Computed values

crystal & symmetry & method & result \\
\hline
Ba2SmReO6 & Fm-3m & r2SCAN & volume-normalised absorption cross-section of a small spherical particle in water over 400–700 nm 0.33 μm²/μm³; volume-normalised absorption cross-section of a small spherical particle in water over 700–1350 nm 11 μm²/μm³ \\
SrBiGaO5 & C2/c & r2SCAN & wavenumber of the most intense infrared band 620 cm⁻¹; absolute infrared intensity of the most intense band 996 km/mol; ΣI_IR 5353 km/mol; wavenumber of the highest-lying longitudinal polar phonon 722 cm⁻¹ \\
Ti5WMn6 & Cmmm & r2SCAN & K_0 157 GPa \\
CaScAuZn & P4mm & r2SCAN & L* value 75; CIE a* 5; colour coordinate b* 7; CIELAB chroma C* 8 \\
Fe2Ti3P6O24Te & P1 & r²SCAN+U & formation enthalpy -2.46 eV per atom \\
Pb8Cd(BO3)6 & R-3 & r2SCAN & elastic constant C11 70.4 GPa; elastic constant C12 29.8 GPa; elastic constant C13 30.2 GPa; elastic constant C33 49.4 GPa; elastic constant C44 8.2 GPa; elastic constant C14 4.6 GPa \\
Cu4P4As3N5 & P1 & PBEsol & mean atomic volume 13.5 Å3/atom \\
CoCu4Al2 & R-3m & PBEsol & mean atomic volume 12.1 Å3/atom \\